Calculated properties

crystal; symmetry; theory; result
Y₁₂Ni₆Ge; Im3̄, no. 204; r2SCAN; "unit-cell volume (Z = 2) 903.6 Å³; volume per atom 23.78 Å³"
Ba₃Al₂Ge₃; P6̄2m, no. 189; r2SCAN; unit-cell volume (8 atoms) 249.2 Å³
Al4N3As; Cm; r2SCAN+SOC; "unit-cell volume (Z = 2) 208.1 Å³; volume per atom 13.01 Å³"
Al₂NAs; R3m, no. 160; LDA; "unit-cell volume (hexagonal axes) 185.9 Å³; number of atoms in the cell 12; volume per atom 15.49 Å³"
IrRhCu₆; P6̄m2, no. 187; PW91; unit-cell volume (Z = 1) 100.8 Å³
Ba8Rh3Ag; R-3m; r2SCAN+rVV10; unit-cell volume (hexagonal axes, Z = 3) 1538 Å³
Ca3PtCu3; C2/m; r2SCAN; "unit-cell volume 604.2 Å³; number of formula units Z 4; volume per atom 21.58 Å³"
YRh₂Al₂; I4/mmm, no. 139; MACE-MPA-0 (machine-learned potential); "unit-cell volume 180.8 Å³; number of atoms in the cell 10"